Simulation summary

Within DFT (r2SCAN), V3Fe [Fm-3m] is found to have a states at the Fermi level of 0.66 per eV per atom. Ta5Nb2Pt [C2/m] was studied in DFT (r2SCAN), where its states at the Fermi level equals 0.77 per eV per atom. Au4Ga2Sn [R-3m] was studied in DFT (r2SCAN), where its states at the Fermi level equals 0.37 per eV per atom. Within DFT (r2SCAN), CaLa3Zn2 [P4/mmm] is found to have a states at the Fermi level of 0.66 per eV per atom. RuNbO4 [I41md] was studied in DFT (r2SCAN), where its states at the Fermi level equals 0.11 per eV per atom. BaCa10Mg2 [Fmmm] was studied in DFT (r2SCAN), where its states at the Fermi level equals 1.15 per eV per atom. SrNi3B [Imma] was studied in DFT (r2SCAN), where its states at the Fermi level equals 0.39 per eV per atom. Within DFT (r2SCAN), Nd3Pt4 [R-3] is found to have a states at the Fermi level of 0.43 per eV per atom. Within DFT (r2SCAN), Ge11Si18P3 [P1] is found to have a states at the Fermi level of 0.21 per eV per atom. Ni2Cu2Zn [C2/m] was studied in DFT (r2SCAN), where its states at the Fermi level equals 0.58 per eV per atom. Within DFT (r2SCAN), La2Sc3Ga4 [P21/c] is found to have a states at the Fermi level of 0.60 per eV per atom. Ag2BiCuF8 [P-1] was studied in r2SCAN+U, where its states at the Fermi level equals 0.37 per eV per atom. La2AgC2 [C2/c] was studied in DFT (r2SCAN), where its states at the Fermi level equals 0.55 per eV per atom. Within DFT (r2SCAN), AcIrBeN [P4/nmm] is found to have a states at the Fermi level of 0.27 per eV per atom. Within DFT (r2SCAN), Y5Sn2Ge2 [Cmce] is found to have a states at the Fermi level of 0.36 per eV per atom. Ba3Ga2Ge3 [Cmcm] was studied in DFT (r2SCAN), where its states at the Fermi level equals 0.27 per eV per atom.